Computed values

r²SCAN+rVV10 gives P6₃/mmc titanium (101̄1) on top of F4̄3m beryllium telluride (110) a shortest nearest-neighbor distance across the interface of 2.42 Å and an interface dipole barrier of 0.0339 eV.
r²SCAN+rVV10 predicts that I4₁md niobium phosphide (101) on top of P6₃/mcm Sc₅Si₃ (0001) has a shortest nearest-neighbor distance across the interface of 2.36 Å.
r²SCAN+rVV10 predicts that Fd-3m ZnAl2O4(100) on P42/nmc HfO2(001) has a shortest nearest-neighbor distance across the interface of 1.82 Å.
r²SCAN+rVV10 predicts that Pmmn Ag₃Sn (001) on top of I4₁/a niobium dioxide (100) has a shortest nearest-neighbor distance across the interface of 2.19 Å and an interface dipole barrier of 0.63 eV.
r²SCAN+rVV10 predicts that I41/amd Sn(101) on Cmce P(010) has a shortest nearest-neighbor distance across the interface of 3.09 Å and an interface dipole barrier of -0.417 eV.
r²SCAN+rVV10 predicts that I41md TaP(001) on Amm2 La4O4Se3(110) has a shortest nearest-neighbor distance across the interface of 1.88 Å.
r²SCAN+rVV10 predicts that P3̄m1 Ge₂As₂Te₅ (0001) on top of Fd3̄m carbon (110) has a shortest nearest-neighbor distance across the interface of 2.13 Å.
r²SCAN+rVV10 gives P63/mmc Er(0001) on Fm-3m ScN(100) a shortest nearest-neighbor distance across the interface of 2.30 Å and an interface dipole barrier of 0.18 eV.
r²SCAN+rVV10 predicts that Fm3̄m yttrium dihydride (110) on top of Pnma calcium titanate (100) has a shortest nearest-neighbor distance across the interface of 2.14 Å and an interface dipole barrier of -2.02 eV.
r²SCAN+rVV10 predicts that P4₁2₁2 silica (100) on top of I4̄2d zinc tin arsenide (110) has a shortest nearest-neighbor distance across the interface of 1.82 Å.
r²SCAN+rVV10 predicts that I4/mmm Ba₃In₂O₆ (001) on top of Fd3̄m silicon (100) has a shortest nearest-neighbor distance across the interface of 1.65 Å and an interface dipole barrier of -1.50 eV.
r²SCAN+rVV10 predicts that R3̄m Ti₅Al₂C₃ (0001) on top of Pm3̄m Sr₃BiN (110) has a shortest nearest-neighbor distance across the interface of 2.92 Å and an interface dipole barrier of 3.10 eV.
r²SCAN+rVV10 predicts that Fm-3m Au(110) on Fd-3m MgAl2O4(110) has a shortest nearest-neighbor distance across the interface of 2.21 Å and an interface dipole barrier of 0.35 eV.
r²SCAN+rVV10 gives P4/mmm FePd(100) on Pnnm PtO2(100) a shortest nearest-neighbor distance across the interface of 1.92 Å and an interface dipole barrier of -3.16 eV.
r²SCAN+rVV10 gives Imm2 Cu₂SnTe₃ (010) on top of Pnnm platinum dioxide (010) a shortest nearest-neighbor distance across the interface of 1.93 Å and an interface dipole barrier of -2.32 eV.
r²SCAN+rVV10 gives Pm3̄m PrMg (110) on top of R3̄m strontium uranate (112̄0) a shortest nearest-neighbor distance across the interface of 1.99 Å and an interface dipole barrier of 0.631 eV.